DFT-r2SCAN predicts that KLiS (potassium lithium sulfide) (P4/nmm) (at 300 K) has a κ_L along a of 3.9 W/(m·K), a LTC along the b-axis of 3.9 W/(m·K) and a lattice thermal conductivity κ_l in the c direction of 2.3 W/(m·K). r²SCAN+rVV10 predicts that ThCl4 (thorium chloride) (I4_1/a) (at 300 K) has a lattice heat conductivity of 2.0 W/(m·K), a phonon thermal conductivity of the isotopically pure crystal of 2.0 W/(m·K), a κ_lat (grain size 100 nm) of 1.3 W/(m·K), a lattice component of thermal diffusivity of 1.3 mm²/s, a volumetric specific heat at constant volume of 1.48 MJ/(m³ K) and a heat-capacity-weighted anharmonic linewidth (% of frequency) of 2.8. r²SCAN+rVV10 gives MnIn2Se3S (P1) (at 300 K) a lattice heat conductivity of 4.3 W/(m·K), a phonon thermal conductivity of the isotopically pure crystal of 4.4 W/(m·K), a κ_lat (grain size 100 nm) of 2.4 W/(m·K), a lattice component of thermal diffusivity of 3.0 mm²/s, a volumetric specific heat at constant volume of 1.46 MJ/(m³ K) and a heat-capacity-weighted anharmonic linewidth (% of frequency) of 1.4. DFT-r2SCAN predicts that Cr2VS4 (chromium vanadium sulfide) (C2/m) (at 300 K) has a lattice heat conductivity of 14 W/(m·K), a phonon thermal conductivity of the isotopically pure crystal of 14 W/(m·K), a κ_lat (grain size 100 nm) of 8.1 W/(m·K), a lattice component of thermal diffusivity of 6.6 mm²/s, a volumetric specific heat at constant volume of 2.17 MJ/(m³ K) and a heat-capacity-weighted anharmonic linewidth (% of frequency) of 0.61. DFT-r2SCAN gives CaMgP2O7 (P-1) (at 600 K) a lattice heat conductivity of 1.6 W/(m·K), a phonon thermal conductivity of the isotopically pure crystal of 1.6 W/(m·K), a κ_lat (grain size 100 nm) of 1.5 W/(m·K), a lattice component of thermal diffusivity of 0.52 mm²/s, a volumetric specific heat at constant volume of 3.11 MJ/(m³ K) and a heat-capacity-weighted anharmonic linewidth (% of frequency) of 6.5. r²SCAN+U predicts that AgNi(SO4)2 (P-1) (at 300 K) has a lattice heat conductivity of 1.2 W/(m·K), a phonon thermal conductivity of the isotopically pure crystal of 1.2 W/(m·K), a κ_lat (grain size 100 nm) of 1.1 W/(m·K), a lattice component of thermal diffusivity of 0.55 mm²/s and a volumetric specific heat at constant volume of 2.21 MJ/(m³ K). DFT-r2SCAN predicts that 3R-YCuO2 (at 600 K) has a lattice heat conductivity of 8.6 W/(m·K), a phonon thermal conductivity of the isotopically pure crystal of 8.7 W/(m·K), a κ_lat (grain size 100 nm) of 5.5 W/(m·K), a lattice component of thermal diffusivity of 3.4 mm²/s, a volumetric specific heat at constant volume of 2.55 MJ/(m³ K) and a heat-capacity-weighted anharmonic linewidth (% of frequency) of 4.2. r²SCAN+rVV10 gives ScSbTe3 (Pnma) (at 600 K) a lattice heat conductivity of 0.57 W/(m·K), a phonon thermal conductivity of the isotopically pure crystal of 0.57 W/(m·K), a κ_lat (grain size 100 nm) of 0.49 W/(m·K), a lattice component of thermal diffusivity of 0.45 mm²/s, a volumetric specific heat at constant volume of 1.27 MJ/(m³ K) and a heat-capacity-weighted anharmonic linewidth (% of frequency) of 5.1.